Crystal, Symmetry, Functional, Reflectance (450 nm) [%], Reflectance (550 nm) [%], Reflectance (633 nm) [%], Reflectance (650 nm) [%]
monoclinic In5Sn4Bi2, C2/m, r²SCAN, 85, 87, 87, 87